First-principles data

BaGdAgS3 (Cmcm) / r2SCAN+rVV10 / molar heat capacity at constant volume at 50 K 53.4 J/(mol K) / molar heat capacity at constant volume at 100 K 98.4 J/(mol K) / molar heat capacity at constant volume at 200 K 132.0 J/(mol K) / molar heat capacity at constant volume at 298 K 141.0 J/(mol K) / molar heat capacity at constant volume at 600 K 147.6 J/(mol K) / molar heat capacity at constant volume at 1000 K 148.8 J/(mol K)
monoclinic DyO2H2Cl (#11) / r2SCAN+rVV10 / molar heat capacity at constant volume at 50 K 18.6 J/(mol K) / molar heat capacity at constant volume at 100 K 44.4 J/(mol K) / molar heat capacity at constant volume at 200 K 79.8 J/(mol K) / molar heat capacity at constant volume at 298 K 99.6 J/(mol K) / molar heat capacity at constant volume at 600 K 122.4 J/(mol K) / molar heat capacity at constant volume at 1000 K 130.8 J/(mol K)